We ran r²SCAN on AgO in Fm-3m and found that its volume of the conventional unit cell (8 atoms) is 98.16 Å³ and its volume per atom is 12.27 Å³.

We ran TM on hexagonal N1 W3 in P6₃22, No. 182 and found that its volume of the conventional unit cell (Z = 2) is 105.9 Å³ and its volume per atom is 13.24 Å³.

We ran r²SCAN on tetragonal Hf1 N4 Ti2 Zr1 in I-4m2, No. 119 and found that its cell volume is 172.3 Å³ and its number of atoms in the cell is 16.

When hexagonal Al1 Ga1 Te2 in P-6m2, No. 187 is calculated with vdW-DF-C09, the cell volume is 242.7 Å³, the number of formula units Z is 2 and the volume per atom is 30.34 Å³.